Calculated properties

## HfMoN2 in Pmmn
r2SCAN results
unit cell volume (Z = 2): 86.67 Å³
volume per atom: 10.83 Å³

## MgZnO2 in R-3m
vdW-DF-cx results
volume of the unit cell (hexagonal axes): 116.2 Å³
number of atoms in the cell: 12

## Hf3Ni2Cu3 in P-62m
r2SCAN results
unit cell volume: 122.7 Å³
number of atoms in the cell: 8
volume per atom: 15.34 Å³

## Ga3Al3P5As in P3m1
PBEsol results
volume of the conventional unit cell (Z = 1): 248.3 Å³

## CdGeN2 in I-42d
SevenNet-l3i5 (machine-learned potential) results
conventional cell volume: 216.0 Å³
number of atoms in the cell: 16

## Mn2Co3GaS8 in R-3m
PBEsol results
remark: not the ground state
unit cell volume (hexagonal axes, Z = 3): 664.5 Å³

## Ca3Sc2S5 in C2/m
r²SCAN+rVV10 results
cell volume V (40 atoms): 810.4 Å³

## MgZn2O3 in P3m1
PBEsol results
unit cell volume (Z = 1): 70.84 Å³